Q: What does r2SCAN give for tetragonal ordered BaIn0.5Ga1.5Sn2 (No. 115)?
A: The Sn 5p orbital occupancy per atom is 2.8 and the mean energy of the filled tin 5p states measured from the Fermi level is -3.01 eV.

Task: estimate the PET-OMat-S+D3(BJ) (machine-learned potential) result for CaMg2S3 (P-3m1).
Answer: average volume per atom 18.8 A^3/atom

Q: What does r2SCAN give for triclinic BaVSe4 (No. 1) (remark: the magnetic order is undecided)?
A: The maximum local moment m_max is 1.31 Bohr magnetons and the spontaneous magnetization is 0.00 T.

Q: What does r2SCAN give for AgGaSn2 (P4/mmm)?
A: The E_form is 0.18 eV atom⁻¹.